First-principles data

Q: What does r2SCAN+rVV10 give for Cs2Ag2Ni(SCN)6·2H2O (space group P21/c)?
A: The energy separation between the spin-up and spin-down valence band maxima is 0.02 eV and the energy of the other spin channel's band edge above the conduction band minimum is 1.07 eV.

Task: estimate the r2SCAN+rVV10 result for K2CaNpSe4 (space group P2/m).
Answer: energy separation between the spin-up and spin-down valence band maxima 0.33 eV and energy of the other spin channel's band edge above the conduction band minimum 0.85 eV